DFT results

| compound | symmetry | system | method | result |
|---|---|---|---|---|
| Ca3Bi2Te6 | R-3m | - | r2SCAN+rVV10 | rms atomic displacement of calcium per Cartesian direction at 0 K 0.054 Å; rms atomic displacement of bismuth per Cartesian direction at 0 K 0.038 Å; rms atomic displacement of tellurium per Cartesian direction at 0 K 0.041 Å |
| Si3C | P-4m2 | - | r2SCAN | modulus of rigidity 96 GPa; elastic modulus 231 GPa |
| Ti2Mn2Ir2GaGe | P-4m2 | - | r2SCAN | ρλ along the worst axis 23.8 ×10⁻¹⁶ Ω m² |
| P-3m1 BaMg2Bi2(0001) on R-3 MgTiO3(0001) | - | - | r2SCAN+rVV10 | W_sep 1.38 J/m2; closest atomic contact across the interface 2.31 Å; interface dipole (ID) 2.19 eV |
| Cs6Ni5F16 | Cmce | - | r2SCAN+U shifted to the HSE06 gap | long-wavelength index of refraction 1.53; optical dielectric constant 2.35; n at 589 nm 1.54; zero-frequency electronic birefringence Δn(0) 0.006; optical anisotropy Δn (589 nm) 0.006; νd 76 |
| TiO2(110) [P4_2/mnm] on top of rhombohedral NaHoS2(0001) | - | - | r2SCAN+rVV10 | W_sep 0.445 J/m2; closest atomic contact across the interface 2.23 Å; interface dipole (ID) 1.68 eV |
| MgCdSe2 | P-4m2 | - | r2SCAN+rVV10 | K/μ 3.33; longitudinal sound velocity 4.03 km s⁻¹; transverse sound velocity 1.86 km s⁻¹; Debye velocity 2.10 km s⁻¹; Debye temp. 208 K; minimum phonon thermal conductivity 0.48 W/m·K |
| Ti2PtAl | Immm | - | r2SCAN | real part of the dielectric constant at a wavelength of 633 nm 2.4; imaginary dielectric function ε2(633 nm) 18 |
| UAuSi | P-6m2 | - | r2SCAN | 3p-projected electron count per Si site in the occupied bands 3.0; Si 3p-band center vs. EF (occupied states) -2.99 eV |
| ZrTiTe4 | P2/m | -2% uniaxial strain along [001] | HSE06+D3(BJ) | frequency of the lowest Γ-point optical mode (negative values denote imaginary frequencies) 74.81 1/cm |
| Sc2NiIr | P4/mmm | - | r2SCAN | ⟨q_Bader⟩(Sc) 1.56 e; ⟨q_Bader⟩(Ni) -1.13 e; ⟨q_Bader⟩(Ir) -2.00 e |
| Sc3Rh2Ga | P4/mmm | - | r2SCAN | nearest-neighbour bond length d(Sc–Rh) 2.77 Å; nearest-neighbour bond length d(Sc–Ga) 2.88 Å |